Calculated properties

orthorhombic Y2MoO5 in Pnma, #62 was studied in r2SCAN+U (remark: without scattering by spins), where its lattice thermal conductivity along a at 300 K by the Boltzmann equation in r2SCAN+U equals 7.24 W/(m K), its lattice thermal conductivity along b at 300 K by the Boltzmann equation in r2SCAN+U equals 10.02 W/(m K), its lattice thermal conductivity along c at 300 K by the Boltzmann equation in r2SCAN+U equals 7.51 W/(m K), its lattice thermal conductivity in its best direction at 300 K by the Boltzmann equation in r2SCAN+U equals 10.02 W/(m K) and its mean lattice thermal conductivity with one isotope of each element at 300 K by the Boltzmann equation in r2SCAN+U equals 8.33 W/(m K).